Computed values

With DFT-HSE06, we obtain for rhombohedral Pb3HgSTe3 (R3m) a volume of the unit cell (hexagonal axes) of 738.0 Å³ and a number of formula units Z of 3.

Calculations on trigonal PtCuAl2 (P3m1) with optB88-vdW yield a unit cell volume (4 atoms) of 59.92 Å³.

With r2SCAN+D3(BJ), we obtain for triclinic C16H11N3 (P-1) a volume of the unit cell (60 atoms) of 570.1 Å³ and a volume per atom of 9.502 Å³.

Calculations on tetragonal LaFeGe3 (I4mm) with PET-OMat-S (machine-learned potential) yield a unit-cell volume of 191.4 Å³ and a number of formula units Z of 2.

Calculations on cubic ZnCd3Se4 (P-43m) with MACE-MPA-0 (machine-learned potential) yield a unit-cell volume of 227.7 Å³ and a number of formula units Z of 1.

With DFT-r2SCAN, we obtain for rhombohedral TiSnO3 (R-3) a unit cell volume (hexagonal axes) of 484.8 Å³ and a number of formula units Z of 6.

Calculations on monoclinic Pd6Ag3AuSn2 (Cm) with DFT-PBEsol yield a unit cell volume (24 atoms) of 386.1 Å³.

With MACE-MPA-0 (machine-learned potential), we obtain for tetragonal BaMgZnGa2 (I-4m2) a cell volume (10 atoms) of 245.2 Å³ and a volume per atom of 24.52 Å³.

Calculations on Na2CdGeSe4 (I-42m) with MACE-MPA-0 (machine-learned potential) yield a conventional cell volume (Z = 2) of 405.0 Å³.

With r2SCAN+U, we obtain for CaMg30CoO32 (P4/mmm) a unit cell volume of 605.4 Å³, a number of formula units Z of 1 and a volume per atom of 9.460 Å³.

Calculations on tetragonal MnFe5Tl4 (P4/mmm) with DFT-PBEsol yield a cell volume of 155.7 Å³, a number of atoms in the cell of 10 and a volume per atom of 15.57 Å³.

With PBEsol+D3, we obtain for In2CS (P-4m2) a cell volume V of 79.97 Å³ and a number of formula units Z of 1.

With MACE-MPA-0 (a learned potential that was trained on PBE), at its own relaxed structure and not DFT's, we obtain for B1 AgF a volume of the conventional unit cell of 127.9 Å³ and a number of formula units Z of 4.

With DFT-r2SCAN, we obtain for HfTiMoZn (F-43m) a cell volume (Z = 4) of 269.1 Å³.

With DFT-r2SCAN, we obtain for K2AuSb (Cmcm) a volume of the unit cell of 542.6 Å³ and a number of formula units Z of 4.

Calculations on cubic KNaBaSn (F-43m) with DFT-r2SCAN yield a unit cell volume (16 atoms) of 570.8 Å³.